Computed values

compound; symmetry; case; method; theoretical Eg [eV]
La2ThSnS6; P21/m; -; DFT-HSE06; 0.84
TiSiC2; P-4m2; -; GW (G0W0 from PBE); 0.86
LiFeF3; Cc; -; r2SCAN+U; 3.45
half-Heusler titanium cobalt antimonide; -; ε_biax = -1.2% in the (001) plane; DFT-HSE06; 1.49
ScAl3 (scandium trialuminide); Pm-3m; in the RhAl3 lattice; DFT-PBEsol; 0.00
NaMgBi; Cmc21; -; DFT-HSE06; 0.38
HgPSe2S; P-1; -; DFT-HSE06; 2.01
CsRuHgAs; P4/nmm; -; DFT-r2SCAN; 0.00